DFT results

With r2SCAN+rVV10, we obtain for Nb3Br8 (P-3m1) an isochoric heat capacity (50 K) of 89 J/(mol K), an isochoric heat capacity (100 K) of 183 J/(mol K), an isochoric heat capacity (200 K) of 243 J/(mol K), an isochoric heat capacity (298 K) of 260 J/(mol K), an isochoric heat capacity (600 K) of 271 J/(mol K) and an isochoric heat capacity (1000 K) of 273 J/(mol K).

With PET-OMAD-S (machine-learned potential), we obtain for Ge4TeSe3 (R3m, rhombohedral) a mean linear thermal expansion coefficient at 300 K of 20.59 10⁻⁶/K, a mean Grüneisen parameter at 300 K of 1.245, a heat capacity at constant pressure at 300 K of 198.32 J/(mol K) and an entropy at 298.15 K of 335.04 J/(mol K).

Calculations on FeCoSn4 (I422, tetragonal) with r²SCAN yield an energy above hull of 213 meV/atom, a cohesive energy of 3.60 eV/atom, a states at Fermi level of 0.43 per eV per atom, an unenhanced Sommerfeld coefficient of 6.12 mJ/(mol K²), a density of 8.58 g/cm³ and a formation energy with spin-orbit coupling of 0.144 eV/atom.

With r²SCAN, we obtain for YAl5 (P6322, hexagonal) an energy above hull of 41 meV/atom, a cohesive energy of 3.95 eV/atom, a states at Fermi level of 0.37 per eV per atom, an unenhanced Sommerfeld coefficient of 5.28 mJ/(mol K²) and a density of 3.37 g/cm³.

With r²SCAN, we obtain for CaNiRhAs2 (P4/nmm, tetragonal) an energy above hull of 0.0 meV/atom, a cohesive energy of 4.40 eV/atom, a states at Fermi level of 0.62 per eV per atom, an unenhanced Sommerfeld coefficient of 7.35 mJ/(mol K²) and a density of 6.96 g/cm³.

Calculations on KCoMn2O6 (P-31m, trigonal) with harmonic phonons (r2SCAN+U, with PBEsol+U's Born charges) yield a ratio of the lowest phonon gap's upper edge to its lower (1 if there is no gap) by r2SCAN+U of 1.06, a zero-point energy by r2SCAN+U of 77.5 meV per atom, a vibrational entropy at 298 K by r2SCAN+U of 158 J/(mol K) and a harmonic heat capacity at 298 K by r2SCAN+U of 176 J/(mol K).

Calculations on Ba12RhAu5 (C2/m, monoclinic) with r2SCAN+rVV10 yield an energy above hull of 22 meV/atom, a cohesive energy of 3.33 eV/atom, a states at Fermi level of 0.76 per eV per atom, an unenhanced Sommerfeld coefficient of 32.2 mJ/(mol K²), a density of 5.33 g/cm³ and a formation energy with spin-orbit coupling of -0.462 eV/atom.

Calculations on CaNi4Sb12 (Im-3) with r²SCAN yield an energy above hull of 59 meV/atom, a cohesive energy of 3.22 eV/atom, a states at Fermi level of 0.65 per eV per atom, an unenhanced Sommerfeld coefficient of 26.0 mJ/(mol K²), a density of 7.25 g/cm³ and a formation energy with spin-orbit coupling of -0.203 eV/atom.

Calculations on V2W5 (C2/m, monoclinic) with r²SCAN yield an energy above hull of 3 meV/atom, a cohesive energy of 7.12 eV/atom, a states at Fermi level of 0.42 per eV per atom, an unenhanced Sommerfeld coefficient of 6.93 mJ/(mol K²), a density of 16.05 g/cm³ and a formation energy with spin-orbit coupling of -0.079 eV/atom.

Calculations on La2Mg4PdCu (Amm2, orthorhombic) with r²SCAN yield an energy above hull of 0.0 meV/atom, a cohesive energy of 3.19 eV/atom, a states at Fermi level of 0.48 per eV per atom, an unenhanced Sommerfeld coefficient of 9.12 mJ/(mol K²) and a density of 4.79 g/cm³.

Calculations on VWP2 (P-3m1, trigonal) with r²SCAN yield an energy above hull of 41 meV/atom, a cohesive energy of 5.52 eV/atom, a states at Fermi level of 0.47 per eV per atom, an unenhanced Sommerfeld coefficient of 4.40 mJ/(mol K²), a density of 8.92 g/cm³ and a formation energy with spin-orbit coupling of -0.650 eV/atom.

Calculations on MnAl2 (Cmcm, orthorhombic) with r²SCAN yield an energy above hull of 0.0 meV/atom, a cohesive energy of 3.74 eV/atom, a states at Fermi level of 0.36 per eV per atom, an unenhanced Sommerfeld coefficient of 2.58 mJ/(mol K²) and a density of 4.27 g/cm³.

Calculations on Ag2Al2Te3Se (C2, monoclinic) with r2SCAN+rVV10 yield an isochoric heat capacity (50 K) of 86.4 J/(mol K), an isochoric heat capacity (100 K) of 136.8 J/(mol K), an isochoric heat capacity (200 K) of 175.2 J/(mol K), an isochoric heat capacity (298 K) of 187.2 J/(mol K), an isochoric heat capacity (600 K) of 196.0 J/(mol K) and an isochoric heat capacity (1000 K) of 198.4 J/(mol K).

With PBEsol+DMFT, we obtain for an atomically thin sheet of V2Sn3Se10 (C2/m, monoclinic) (1 monolayer) an electronic heat capacity coefficient γ of 87.45 mJ/(mol K²).

Calculations on BaGa (I4/mmm, tetragonal) with r²SCAN yield an energy above hull of 37 meV/atom, a cohesive energy of 2.89 eV/atom, a states at Fermi level of 0.90 per eV per atom, an unenhanced Sommerfeld coefficient of 4.24 mJ/(mol K²) and a density of 5.36 g/cm³.

Calculations on titanium monoboride (TiB) (P21/m, monoclinic) with PBEsol+DMFT yield an electronic heat capacity coefficient γ of 2.690 mJ/(mol K²). As measured, TiB (Pnma) has a Sommerfeld coefficient of 2.96 mJ/(mol K²).